| formula | symmetry | system | measured | method | remark | result |
|---|---|---|---|---|---|---|
| Sc₂Ni₂Si | Immm | - | - | r2SCAN | - | width of hyperbolic range 0.00 eV; mean interband ε2 from 800 to 2500 nm 27 |
| (10-11) PtCuSn₂ surface | P-3m1 | terminated by half a layer of Pt, with Sn beneath | - | r2SCAN | - | tensile surface stress averaged over directions 0.4 N/m |
| W3MoSe8 | P-6m2 | - | - | vdW-DF-cx | - | formation energy -0.60 eV/atom |
| PrSmCl₃ | C2/m | - | - | r2SCAN+rVV10 | - | hole mass (at 4° from a) 1.6 m_e; hole mass (along b) 1.8 m_e; hole mass (at 4° from the normal to the ab plane) 12 m_e |
| SbP3O9 | Cc | - | - | r2SCAN | without LO-TO splitting | highest zone-center phonon 1313 cm-1 |
| Ti₃Cu₂Al | P4/mmm | - | - | HSE06 | - | calculated band gap 0.00 eV |
| molybdenum hemicarbide | Pbcn | - | formation enthalpy = -0.181 eV/atom (orthorhombic, 298 K) | RPBE | - | formation energy -0.12 eV/atom |
| SnB₂S₄ | P2₁/c | - | - | r2SCAN | - | electron mass (at 17° from [101]) 0.59 m_e; electron mass (at 12° from [10−1]) 0.94 m_e; electron mass (along b) 0.97 m_e |